{"compound": "ReThZn", "space_group": "Imma", "method": "r2SCAN+rVV10", "cell volume V (Z = 4) [Å³]": 231.2, "volume per atom [Å³]": 19.27}
{"compound": "As8CdSi4Zn3", "space_group": "C2", "method": "HSE", "cell volume V (32 atoms) [Å³]": 710.1, "volume per atom [Å³]": 22.19}
{"compound": "O5WZn3", "space_group": "P1", "method": "r²SCAN", "cell volume V (Z = 6) [Å³]": 642.1, "volume per atom [Å³]": 11.89}
{"compound": "Ca3SiO", "space_group": "Imma", "method": "GGA-PBEsol", "cell volume V (Z = 4) [Å³]": 406.5, "volume per atom [Å³]": 20.32}
{"compound": "B4Co6Li", "space_group": "P-6m2", "method": "GGA-PBEsol", "remark": "doubtful", "cell volume V (11 atoms) [Å³]": 92.68}
{"compound": "HfZr3O8", "space_group": "Pmm2", "method": "r²SCAN", "cell volume V [Å³]": 252.5, "number of atoms in the cell": 12}
{"compound": "HfN8Sn5", "space_group": "R-3m", "method": "r²SCAN", "cell volume V (hexagonal axes) [Å³]": 556.0, "number of formula units Z": 3, "volume per atom [Å³]": 13.24}
{"compound": "B2O7PbSc2", "space_group": "R32", "method": "r²SCAN", "cell volume V (hexagonal axes, 36 atoms) [Å³]": 606.0}